stannite-type SnCdCu2Te4, negative charge carriers (e⁻) by HSE06 + spin-orbit coupling → absolute Seebeck coefficient S(T = 600 K) at doping level N = 1e+18 cm⁻³ -444 uV/K, absolute Seebeck coefficient S(T = 600 K) at doping level N = 1e+19 cm⁻³ -270 uV/K, absolute Seebeck coefficient S(T = 600 K) at doping level N = 1e+20 cm⁻³ -108 uV/K, absolute Seebeck coefficient S(T = 600 K) at doping level N = 1e+21 cm⁻³ -40 uV/K
trigonal CuPdSb2 (space group P-3m1, No. 164) by r²SCAN → ε2^inter(3 eV) 7.4, ε2^inter(5 eV) 6.2
triclinic GaSe2 (space group P-1, No. 2), negative charge carriers (e⁻) by r2SCAN + spin-orbit coupling (remark: The undoped crystal's own electrons and holes change the coefficient by 10 μV/K or more up to 10¹⁸ per cm³ at 900 K, and the second set's often at heavier doping and lower temperature too. Those values hang on the gap, and on giving electrons and holes the same relaxation time. r2SCAN usually makes a gap too narrow. HSE06 gives these bands a gap of 1.34 eV) → absolute Seebeck coefficient S(T = 900 K) at doping level N = 1e+18 cm⁻³ -397 uV/K, absolute Seebeck coefficient S(T = 900 K) at doping level N = 1e+19 cm⁻³ -362 uV/K, absolute Seebeck coefficient S(T = 900 K) at doping level N = 1e+20 cm⁻³ -198 uV/K, absolute Seebeck coefficient S(T = 900 K) at doping level N = 1e+21 cm⁻³ -92 uV/K
orthorhombic PtFe5Ti6 (space group Cmmm, No. 65) by r²SCAN → average Bader volume of Ti 10.0 Å^3, average Bader volume of Fe 16.6 Å^3, average Bader volume of Pt 23.2 Å^3